Calculated properties

crystal  space group  functional  result
Hf2Zr3Rh  R-3m, No. 166  DFT-PBEsol  cell volume (hexagonal axes, Z = 3) 371.5 Å³
Ti4WMo3C4  R3m, No. 160  DFT-r2SCAN  unit-cell volume (hexagonal axes) 454.6 Å³; number of atoms in the cell 36
Ti2Nb2VN5  R3m  DFT (LDA)  volume of the unit cell (hexagonal axes) 283.2 Å³; number of formula units Z 3
CaFeIn  Cmmm, No. 65  DFT-r2SCAN  unit cell volume 1686 Å³; number of formula units Z 24
AgMnSnSe4  Imma, No. 74  DFT-PBEsol  cell volume V (Z = 4) 640.4 Å³
SiO2  Cc, No. 9  DFT-r2SCAN  unit cell volume 361.3 Å³; number of formula units Z 8
In2Ga2AsSb2P  Pm, No. 6  DFT-HSE06  unit cell volume 222.0 Å³; number of atoms in the cell 8
calcite CaCO3  -  PBE+U  unit cell volume (hexagonal axes, Z = 6) 380.1 Å³
NaLi4NBr2  R-3m, No. 166  DFT-PBEsol  unit-cell volume (hexagonal axes) 390.6 Å³; number of atoms in the cell 24
galena (PbS)  Fm-3m, No. 225  DFT-r2SCAN  unit cell volume (Z = 4) 213.4 Å³
CuMn2(PO4)2  P-1  r²SCAN+U  volume of the unit cell (Z = 1) 153.7 Å³; volume per atom 11.82 Å³
Ti4CoCu8Al3  P4/mmm, No. 123  DFT-PBEsol  unit-cell volume (Z = 1) 209.8 Å³; volume per atom 13.11 Å³
CrMnO3  R3, No. 146  DFT-PBE  volume of the conventional unit cell (hexagonal axes, Z = 6) 296.6 Å³
Hg2SeTe  Pmn21, No. 31  Stillinger-Weber (force field)  cell volume V 246.5 Å³; number of formula units Z 2; volume per atom 30.81 Å³
SrMg5  P6/mmm  DFT-PBEsol  cell volume V (6 atoms) 164.0 Å³
HfZr3C4  Cmmm  DFT-PBE  unit-cell volume 207.0 Å³; number of formula units Z 2
La4ZnAg2In  R-3m  PET-MAD-S 1.6 (machine-learned potential)  volume of the unit cell (hexagonal axes, Z = 3) 669.6 Å³
KAl2NbO6  C2/m, No. 12  MACE-MPA-0 (machine-learned potential)  unit cell volume 489.0 Å³; number of atoms in the cell 40
FeCo2  C2/m, No. 12  DFT-r2SCAN  unit cell volume 135.1 Å³; number of formula units Z 4
Th2ZrO6  P-3m1, No. 164  MACE-MPA-0 (machine-learned potential)  cell volume 123.1 Å³; number of atoms in the cell 9
CdIn2GeO6  P-6m2  DFT-r2SCAN  unit cell volume 130.5 Å³; number of formula units Z 1
AgIn3As2Te2  P-4m2, No. 115  r²SCAN+rVV10  conventional cell volume (8 atoms) 245.4 Å³
In5GaN5Sb  P3m1, No. 156  RPBE  unit-cell volume (12 atoms) 221.0 Å³
Cs2NiAs2  Cmcm, No. 63  r²SCANh  volume of the conventional unit cell 645.4 Å³; number of formula units Z 4
CeB2C2  P4/mbm, No. 127  DFT-r2SCAN  unit cell volume 110.0 Å³; number of atoms in the cell 10
Ca2SiO4  Fddd  MACE-MPA-0 (machine-learned potential)  conventional cell volume (Z = 8) 761.1 Å³; volume per atom 13.59 Å³
HfTiSi2  P21/m  DFT-r2SCAN  volume of the conventional unit cell 127.2 Å³; number of formula units Z 2
VIr4Pd3  I4/mmm, No. 139  DFT-HSE06  cell volume 224.7 Å³; number of formula units Z 2
BaAuNiSn2  P4/nmm, No. 129  r²SCAN+rVV10  unit cell volume (10 atoms) 234.7 Å³; volume per atom 23.47 Å³
Pt6Cu5Sb  Immm, No. 71  DFT-PBEsol  unit cell volume (Z = 2) 334.4 Å³
CaSb4Te7  P-3m1, No. 164  r²SCAN+rVV10  cell volume V 394.3 Å³; number of atoms in the cell 12; volume per atom 32.86 Å³
Cs2RbBiF6  Fm-3m  PET-OMAD-S (machine-learned potential)  cell volume (40 atoms) 935.2 Å³; volume per atom 23.38 Å³